Computed values

Formula	Space group	Case	Functional	Remark	Result
Cu2AlGaS4	I-4	1 + 1 superlattice	DFT-PBEsol	-	volume per atom 18.2 Å³/atom
MgSr2BaSi2O8	P-3m1	-	vdW-DF3-opt2	-	lowest optical phonon frequency at Γ (imaginary shown as negative) 63.91 cm-1
Y4P3	R-3m	-	r2SCAN with the coupling to phonons	-	Sommerfeld coefficient γ (r2SCAN, SOC-corrected where applicable) 5.13 mJ/(mol K²)
K3InO3	C2/m	-	DFT-r2SCAN	-	ρ 3.36 g/cm^3; E_hull (compound itself excluded from the hull) 18 meV/atom; cohesive energy per atom 3.48 eV atom⁻¹
MoPt4	R-3m	-	DFT-PBEsol	-	lowest optical phonon frequency at Γ (imaginary shown as negative) 43.38 cm-1
Mg3Si6P8	P4332	P vacancy defect (v_P), atomic position 24e: 0.11, 0.14, 0.38	r2SCAN with HSE06 band edges	further charges may be stable	number of unpaired spins in charge state +1 0.00; number of unpaired spins in charge state 0 1; number of unpaired spins in charge state -1 0.00
AlGa2BN4	P-42m	-	DFT-HSE06	-	calculated VBM–CBM gap 4.27 eV
SrErS2	R-3m	-	isotropic Eliashberg theory in r2SCAN	-	superconducting critical temperature T_c from the isotropic Eliashberg equations 0.0 K
AgFr5O2Se	P4/mmm	-	DFT-r2SCAN	-	r2SCAN band gap without spin-orbit coupling 1.07 eV
Gd7O12	R-3	-	DFT-r2SCAN	-	K_0 138 GPa
SnRu4Hf2Ge	P4/mmm	(111) surface	DFT-r2SCAN	-	work function 3.77 eV
Ca3B2N4	Pnnm	-	DFT-r2SCAN	-	Ca phonon band center 202 cm-1; B phonon band center 774 cm-1; N phonon band center 502 cm-1
AcNa2RbCl6	R3	-	r2SCAN+rVV10	-	E(VB) − E(VB−1) 0.00 eV
NbTiHfN3	P3m1	-	DFT-r2SCAN	-	cell parameter a 3.114 Å; cell length c 7.604 Å; ρ 9.396 g/cm^3; mean distance to the closest neighbouring atom 2.176 Å
FeLiF6	R-3	-	DFT (LDA)	-	net magnetic moment μ 0.38 μB/atom
Pd2Ba6S	P21/c	-	DFT-r2SCAN	-	mean net atomic charge of Ba from Bader analysis 0.88 e; mean net atomic charge of Pd from Bader analysis -1.88 e; mean net atomic charge of S from Bader analysis -1.52 e